Formula & Space group & Theory & Result \\
\hline
Rb2U2S5 & Cmce & r2SCAN+rVV10 & b-axis electron effective mass 7.1 m_0; electron effective mass along the c axis 7.1 m_0 \\
Ta3TeI7 & P63mc & r2SCAN+rVV10 & ab-plane effective electron mass 2.1 m_0; electron effective mass along the c axis 0.68 m_0 \\
Cs2AgNbS4 & Fddd & r2SCAN+rVV10 & electron effective mass along the c axis 2.0 m_0; b-axis electron effective mass 2.1 m_0; electron effective mass along the a axis 2.2 m_0 \\
CsRb3P2O7 & C2/m & r2SCAN & electron effective mass along a direction 3° from [101] 0.41 m_0; b-axis electron effective mass 0.46 m_0; electron m* at 21° relative to the c axis 0.48 m_0 \\
UHSeBr & R3m & r2SCAN+rVV10 & ab-plane effective electron mass 1.7 m_0 \\
Li2CaSnS4 & I-42m & r2SCAN & ab-plane effective electron mass 0.83 m_0; electron effective mass along the c axis 0.75 m_0 \\
NaHfAsSe & R3m & r2SCAN & ab-plane effective electron mass 0.43 m_0; electron effective mass along the c axis 1.3 m_0 \\
NaBiCr2O8 & I-4m2 & r2SCAN & ab-plane effective electron mass 3.7 m_0; electron effective mass along the c axis 0.67 m_0 \\
Na3LiRuO5 & P-1 & r2SCAN & effective mass of electrons in the [1−10] direction 4.0 m_0; electron effective mass me* at 8° from the (001) normal 29 m_0 \\
C18H14F4N2O2 & P-1 & r2SCAN+rVV10 & effective mass mn* for electrons 29° away from the a axis 5.1 m_0; effective mass of electrons in the [1−11] direction 8.8 m_0; electron effective mass along a direction 17° from [1−1−1] 27 m_0 \\
Fr2USe4 & I4/mmm & r2SCAN+rVV10 & ab-plane effective electron mass 1.8 m_0 \\
K2TlAcO4 & P2/m & r2SCAN & b-axis electron effective mass 0.32 m_0; effective mass mn* for electrons 2° away from the a axis 0.33 m_0; electron effective mass me* at 2° from the (001) normal 0.46 m_0 \\